Computed values

* tetragonal Ag6CaSi2 (P4/mmm): HSE06 unit-cell volume 167.9 Å³, number of formula units Z 1
* Zr2TaNbGe2 (P-4m2): HSE06 unit-cell volume 111.0 Å³, number of formula units Z 1
* rhombohedral BPPt6Sr2 (R-3m): r2SCAN unit-cell volume (hexagonal axes, Z = 3) 536.7 Å³, volume per atom 17.89 Å³
* triclinic LiO16Rb3Ti7 (P1): r2SCAN unit-cell volume 365.3 Å³, number of formula units Z 1, volume per atom 13.53 Å³
* Ca3Cd2Cu2As4 (P-3m1): PET-OMAD-S (machine-learned potential) unit-cell volume 231.6 Å³, number of atoms in the cell 11, volume per atom 21.06 Å³
* hexagonal vanadium mononitride (P6_3/mmc): PET-OMat-S (machine-learned potential) unit-cell volume 34.34 Å³, number of formula units Z 2
* tetragonal Au2HgO4 (I4_1/a): PBEsol unit-cell volume 367.3 Å³, number of formula units Z 4, volume per atom 13.12 Å³
* half-Heusler BiGdPd: r2SCAN+rVV10 unit-cell volume 300.0 Å³, number of formula units Z 4
* monoclinic MgMnSe2 (Cm): r2SCAN (remark: not the ground state) unit-cell volume 415.5 Å³, number of formula units Z 4
* Na3P (Pmmn): LAK unit-cell volume (8 atoms) 163.0 Å³
* cubic perovskite BaO3V: r2SCAN unit-cell volume (Z = 1) 61.09 Å³
* monoclinic AgAuO2Sn (C2/c): MACE-MPA-0 (machine-learned potential) unit-cell volume (20 atoms) 350.4 Å³
* monoclinic Na3PmSe6Tb2 (C2/m): r2SCAN+rVV10 unit-cell volume 615.8 Å³, number of formula units Z 2
* cubic N15Zr16 (Im-3m): r2SCAN unit-cell volume 771.9 Å³, number of formula units Z 2
* monoclinic AlV5 (C2/m): HSE06 unit-cell volume 161.7 Å³, number of atoms in the cell 12
* trigonal CdS2Zn (P3m1): Stillinger-Weber (force field) unit-cell volume 88.62 Å³, number of formula units Z 1, volume per atom 22.15 Å³